First-principles data

* columbite-type zinc metavanadate, free carriers (electrons): HSE06 + SOC Seebeck coefficient at 900 K (doping 1e+18 per cm³) -834 μV/K, Seebeck coefficient at 900 K (doping 1e+19 per cm³) -636 μV/K, Seebeck coefficient at 900 K (doping 1e+20 per cm³) -438 μV/K, Seebeck coefficient at 900 K (doping 1e+21 per cm³) -244 μV/K
* B4 Bi1 H3 O9 (#2), free carriers (electrons): HSE06 + SOC (remark: The electrons are so heavy that they may hop rather than move in bands, which the calculation assumes) Seebeck coefficient at 900 K (doping 1e+18 per cm³) -752 μV/K, Seebeck coefficient at 900 K (doping 1e+19 per cm³) -554 μV/K, Seebeck coefficient at 900 K (doping 1e+20 per cm³) -355 μV/K, Seebeck coefficient at 900 K (doping 1e+21 per cm³) -151 μV/K
* N4 W1 Zn3 (#121), free carriers (electrons): HSE06 + SOC Seebeck coefficient at 900 K (doping 1e+18 per cm³) -684 μV/K, Seebeck coefficient at 900 K (doping 1e+19 per cm³) -486 μV/K, Seebeck coefficient at 900 K (doping 1e+20 per cm³) -292 μV/K, Seebeck coefficient at 900 K (doping 1e+21 per cm³) -123 μV/K
* barium borophosphate (#152), p-type conduction: r2SCAN + SOC Seebeck coefficient at 900 K (doping 1e+18 per cm³) 730 μV/K, Seebeck coefficient at 900 K (doping 1e+19 per cm³) 532 μV/K, Seebeck coefficient at 900 K (doping 1e+20 per cm³) 333 μV/K, Seebeck coefficient at 900 K (doping 1e+21 per cm³) 132 μV/K